Simulation summary

We ran r2SCAN on O9 Si3 Sn1 Sr1 [P-6c2] and found that its distance to the next valence band is 0.13 eV. When Zr2V3Fe [R-3m] is calculated with r2SCAN, the electrons per atom (filled shells, Zr 4d) is 3.2, the band centre from the Fermi level (filled shells, Zr 4d) is -1.53 eV, the electrons per atom (filled shells, V 3d) is 3.9, the band centre from the Fermi level (filled shells, V 3d) is -1.42 eV, the electrons per atom (filled shells, Fe 3d) is 6.8 and the band centre from the Fermi level (filled shells, Fe 3d) is -2.28 eV. We ran r²SCAN+rVV10 on amorphous Ga22Te53S25 (at.%) (remark: a learned potential made the glass; the alloy has partly unmixed) and found that its density is 4.89 g/cm³. We ran r²SCAN+rVV10 on Te3 Tm2 [Fddd] and found that its electron effective mass is 0.32 electron masses.